First-principles data

## Cu2CdSnTe4(101)/orthorhombic CsPbBr3(010) stack
r2SCAN+rVV10 results
work per unit area to separate the interface into two free surfaces: 0.367 J m-2
shortest film–substrate distance: 2.43 angstrom
interface dipole: 0.281 eV

## WAl4 (space group #8)
r2SCAN results
atomic volume: 15.8 Å³/atom